First-principles data

Formula, Symmetry, System, Method, Result
(100) Fe3Pt surface, Fm-3m, half a layer of Fe termination above FePt, r2SCAN, "Fe surface-atom displacement along the outward normal, referenced to the slab center -0.22 angstrom"
Co2Ta, Cmcm, lattice fixed to that of TaRh2, r2SCAN, density of states within about 0.2 eV of the Fermi energy 0.911 states/eV per atom; spin polarisation of the electronic states near the Fermi level 3.58 %; highest spin moment of any atom 1.632 μB
Sc2NiAl4Si2, I4/mmm, -, r2SCAN, average interband ε₂ between 800 and 2500 nm 21
(21-30) F3Sc surface, P6/mmm, "half a layer of ScF termination above F, from the bulk band edges", r2SCAN, E_vac − E_CBM 3.59 eV